Computed values

Q: What does r2SCAN+D3(BJ) give for La2CuAuZn4SnGe (#38)?
A: The enthalpy of formation is -0.55 eV atom⁻¹.

Task: estimate the r2SCAN result for MgPt2In (#123).
Answer: enthalpy of formation -0.75 eV atom⁻¹

Q: What does BEEF-vdW give for NaBeSb (#194)?
A: The enthalpy of formation is -0.15 eV atom⁻¹.

Q: What does PBEsol give for Ba2AuO2Br (#166)?
A: The enthalpy of formation is -2.01 eV atom⁻¹.

Task: estimate the PBEsol result for half-Heusler TiRhSb (#216).
Answer: enthalpy of formation -0.84 eV atom⁻¹

Task: estimate the BLYP result for Pd(IO3)2 (#61) (remark: it relaxed far from the starting structure).
Answer: enthalpy of formation -0.21 eV atom⁻¹

Task: estimate the LDA result for CaY2O4 (#227).
Answer: enthalpy of formation -3.72 eV atom⁻¹

Task: estimate the r2SCAN+rVV10 result for Ta4CoAs (#97).
Answer: enthalpy of formation -0.40 eV atom⁻¹

Task: estimate the optB88-vdW result for SnSeTe (I212121) (remark: doubtful: it relaxed to a cell whose proportions differ from the given one's by over 8%).
Answer: enthalpy of formation -0.17 eV atom⁻¹

Task: estimate the r2SCAN result for SrSb2Te4 (#11).
Answer: enthalpy of formation -0.60 eV atom⁻¹

Task: estimate the r2SCAN+U+rVV10 result for K2BeMnCl6 (#155).
Answer: enthalpy of formation -1.78 eV atom⁻¹

Q: What does r2SCAN-L give for antifluorite Mg2Ge (#225)?
A: The enthalpy of formation is -0.33 eV atom⁻¹.
Experimentally, Mg2Ge (Fm-3m) has a formation enthalpy of -27.53 kcal/mol (298 K).